First-principles data

r2SCAN predicts that Ba2ZnAl4Ge3 [P-4m2] has an abs(CQ) for Zn of 14.4 MHz and a frequency of the uppermost Zn NQR line of 4.33 MHz.
r2SCAN predicts that HfZrNi2Pd2In2 [P-4m2] has an abs(CQ) for Zr of 0.262 MHz, a frequency of the uppermost Zr NQR line of 0.079 MHz, a principal EFG component Vzz at the Ni site of -0.05 ×10²¹ V/m², an asymmetry parameter η of the Ni EFG tensor of 0.60, an abs(CQ) for Ni of 0.207 MHz and a frequency of the uppermost Ni NQR line of 0.109 MHz.